{"compound": "(1 1 -2)-oriented La6P2SSe3 surface", "space_group": "C2/m", "system": "La6P2SSe3-terminated, with La6P2SSe3 beneath", "method": "r2SCAN+rVV10", "tensile surface stress averaged over directions [N/m]": 1.1}